Crystal & Symmetry & Theory & Unit cell volume [Å³] & Number of formula units Z \\
\hline
monoclinic Nb$_{2}$Ta$_{2}$HfC$_{5}$ & Cm & r²SCAN & 228.0 & 2 \\